Simulation summary

NaLi2H3I2ClBr3 (space group P1) by PET-OMat-S+D3(BJ) (machine-learned potential) => volume of the unit cell (Z = 1) 311.4 Å³
Co2As2O5 (space group P-1) by r²SCAN+U => volume of the unit cell (Z = 4) 484.9 Å³
Mg2SSe2Zn (space group P2_1, No. 4) by r²SCANh => volume of the unit cell 286.0 Å³, number of atoms in the cell 12
filled skutterudite CeFe4P12 (space group Im-3) by DFT (r2SCAN) => volume of the unit cell 466.8 Å³, number of formula units Z 2
Ag2PbAsI (space group P3m1) by rev-vdW-DF2 => volume of the unit cell (Z = 1) 138.6 Å³, volume per atom 27.72 Å³
Cl4I2KNa (space group P-1, No. 2) by PET-MAD-S 1.6 (machine-learned potential) => volume of the unit cell 272.3 Å³, number of formula units Z 1, volume per atom 34.04 Å³
rock-salt lead monoselenide by PET-OMAD-S (machine-learned potential) => volume of the unit cell (Z = 4) 227.5 Å³
Al4C5Zr2 (space group R-3m, No. 166) by DFT (r2SCAN) => volume of the unit cell (hexagonal axes) 396.3 Å³, number of formula units Z 3
CuAu-ordered AISe (space group P-4m2, No. 115) by r²SCAN+rVV10 => volume of the unit cell (4 atoms) 110.4 Å³
MoN2Ti (space group R3m, No. 160) by PET-OMAD-S (machine-learned potential) => volume of the unit cell (hexagonal axes, 12 atoms) 140.8 Å³
AsB2InP2 (space group P3m1, No. 156) by DFT (PBEsol) => volume of the unit cell 96.48 Å³, number of formula units Z 1
ordered ReS1.5Te0.5 (space group Imm2, No. 44) by PBE+D3(BJ) => volume of the unit cell 444.4 Å³, number of atoms in the cell 24
dithallium trioxide (Tl2O3) (space group Ia-3, No. 206) by DFT (r2SCAN) => volume of the unit cell (80 atoms) 1193 Å³, volume per atom 14.91 Å³
BaTe3Zr (space group Cmmm, No. 65) by r²SCAN+D3(BJ) => volume of the unit cell 711.0 Å³, number of atoms in the cell 20
BiS2SbTe (space group P2/m, No. 10) by PET-MAD-S 1.6+D3(BJ) (machine-learned potential) => volume of the unit cell (Z = 2) 277.2 Å³, volume per atom 27.72 Å³
Ga3Ge2Ni5 (space group Cmcm, No. 63) by DFT (PBE) => volume of the unit cell (40 atoms) 528.4 Å³